First-principles data

According to r²SCAN, AuPt₄Ca (#216) has a states at the Fermi level of 0.94 per eV per atom.